{"compound": "B3N3Cl6", "space_group": "#146", "method": "r²SCAN+rVV10", "hole effective mass in the ab plane [mₑ]": 2.2, "mh* (∥ c) [mₑ]": 3.6}
{"compound": "Ge(NH3)2F4", "space_group": "#14", "method": "r²SCAN+rVV10", "effective mass of holes in a direction inclined at 7° to [101] [mₑ]": 3.0, "hole effective mass along the b axis [mₑ]": 8.5, "effective mass of holes in a direction inclined at 21° to [10−1] [mₑ]": 22}
{"compound": "Sr2CdAsP", "space_group": "#36", "method": "r²SCAN+rVV10", "hole effective mass along the a axis [mₑ]": 0.22, "hole effective mass along the b axis [mₑ]": 0.73, "mh* (∥ c) [mₑ]": 1.4}
{"compound": "CsNdSnS4", "space_group": "#11", "method": "r²SCAN+rVV10", "hole effective mass along the b axis [mₑ]": 0.40, "mh* (2° from a) [mₑ]": 8.6, "mh* (2° from c*) [mₑ]": 27}
{"compound": "ReO3Cl", "space_group": "#14", "method": "r²SCAN+rVV10", "mh* (3° from c*) [mₑ]": 3.7, "hole effective mass along the b axis [mₑ]": 5.2, "mh* (3° from a) [mₑ]": 11}
{"compound": "RbZnIBr2", "space_group": "#11", "method": "r²SCAN+rVV10", "mh* (4° from a) [mₑ]": 2.0, "hole effective mass along the b axis [mₑ]": 4.3, "mh* (4° from c*) [mₑ]": 7.7}
{"compound": "Ag6Br5F", "space_group": "#156", "method": "r²SCAN+rVV10", "hole effective mass in the ab plane [mₑ]": 1.2}
{"compound": "Y4PdO7", "space_group": "#2", "method": "DFT (r2SCAN)", "mh* (∥ c) [mₑ]": 0.91}